Computed values

C14H21NO4 [P-1]; r2SCAN+rVV10; bulk modulus: 12 GPa
ScW3B4 [Amm2]; GGA-PBEsol; volume: 10.5 Å3/atom
Ba2ZrTe2S2 [I4/mmm]; r2SCAN+rVV10 (remark: without LO-TO splitting); top zone-centre optical mode: 318 1/cm
TlCaMnCl6 [P-3]; r2SCAN+U+rVV10; size of the Mn NMR quadrupolar coupling C_Q: 18.4 MHz; highest ν_NQR(Mn): 5.51 MHz
Ba2Pt2In [Immm]; r²SCAN; EFG tensor eigenvalue V_zz for Ba: -12.6 ×10²¹ V/m²; Ba quadrupolar asymmetry parameter η_Q: 0.57; size of the Ba NMR quadrupolar coupling C_Q: 71.8 MHz; highest ν_NQR(Ba): 37.8 MHz; EFG tensor eigenvalue V_zz for In: 10.2 ×10²¹ V/m²; In quadrupolar asymmetry parameter η_Q: 0.47
Tm2S3 [Pnma]; r²SCAN; elastic stiffness constant C44: 58.7 GPa; elastic stiffness constant C55: 49.2 GPa; elastic stiffness constant C66: 44.8 GPa
V2Pd8Sn [C2/m]; r²SCAN; closest V–Pd contact distance: 2.66 Å; closest Pd–Sn contact distance: 2.74 Å
NaBa2NpO6 [C2/m]; HSE; calculated minimum direct band gap: 3.08 eV; calculated band gap with SOC: 2.76 eV; calculated smallest direct gap including spin–orbit coupling (SOC): 2.76 eV
CdS [P63mc], interstitial S (S_i); HSE; trap level E_t − E_v (1+/2+): 0.38 eV; trap depth E_c − E_t (1+/2+): 1.81 eV; trap level E_t − E_v (0/1+): 0.53 eV; trap depth E_c − E_t (0/1+): 1.66 eV
CaPt8P2 [C2/m]; r²SCAN; mean ε2 over 800–2500 nm (interband only, no Drude term): 44
Li2CaGeO4 [I-42m], F on O's site; r2SCAN with HSE06 band edges; 0–0 transition energy for hole capture starting from charge state -1: 4.20 eV; relaxation energy for hole capture in charge state -1: 1.50 eV; mean phonon energy of the q → q + 1 hole-capture transition with q = -1: 55 meV; Huang–Rhys factor S (lower bound, hole capture, q = -1): 27.3; classical hole capture barrier from the configuration coordinate diagram (initial charge -1): 1.22 eV; photoluminescence peak energy for radiative recombination of a valence-band hole with the defect in charge state -1: 2.70 eV
SrCaYRuO6 [P21]; r²SCAN; bulk modulus: 150 GPa